formula & space group & functional & result \\
\hline
Ta3NbN4O4 & C2 & OFR2 & cell volume 314.2 Å³; number of formula units Z 2 \\
Sn2BiSbTe5 & Cm & r2SCAN & cell volume 628.1 Å³; number of formula units Z 2 \\
bismuth oxytelluride (Bi$_2$O$_2$Te) & I4/mmm & HSEsol & cell volume 195.0 Å³; number of formula units Z 2 \\
In2CO & R-3m & PBEsol & cell volume (hexagonal axes) 351.9 Å³; number of atoms in the cell 24 \\
Cl1 Rh1 Te1 & P6$_3$mc & r2SCAN+D4 & cell volume 140.2 Å³; number of formula units Z 2; volume per atom 23.36 Å³ \\
sodium monosulfide (Na$_2$S) & P6$_3$/mmc & PET-OMat-S (machine-learned potential) & cell volume 125.1 Å³; number of formula units Z 2 \\
Li3Co3Ge6O16 & P21 & r2SCAN+U & cell volume 563.9 Å³; number of atoms in the cell 56 \\
discandium trisulfide (Sc$_2$S$_3$) & R-3m & r2SCAN+rVV10 & cell volume (hexagonal axes, Z = 3) 319.2 Å³; volume per atom 21.28 Å³ \\
C3 Nb1 Ta1 Ti1 & I4mm & PBE & cell volume (12 atoms) 131.1 Å³ \\
potassium azide (KN$_3$) & R-3m & r2SCAN & cell volume (hexagonal axes) 243.1 Å³; number of formula units Z 3; volume per atom 20.26 Å³ \\
Ga2 V1 Zr1 & Pnma & r2SCAN & cell volume 269.0 Å³; number of atoms in the cell 16 \\
RbAuBr3 & C2/m & r2SCAN+rVV10 & cell volume (20 atoms) 648.6 Å³ \\
Fe1 Mn2 Os1 Si8 & I4/mmm & TM & cell volume (24 atoms) 311.8 Å³ \\
Bi1 O2 Tl1 & C2/c & r2SCAN & cell volume (Z = 4) 350.9 Å³; volume per atom 21.93 Å³ \\
Au1 Br2 Cl1 Cs1 & Cm & SevenNet-l3i5 (machine-learned potential) & cell volume 699.9 Å³; number of atoms in the cell 20; volume per atom 34.99 Å³ \\
TaAl & R-3m & PET-OMAD-S (machine-learned potential) & cell volume (hexagonal axes, 6 atoms) 100.8 Å³; volume per atom 16.79 Å³ \\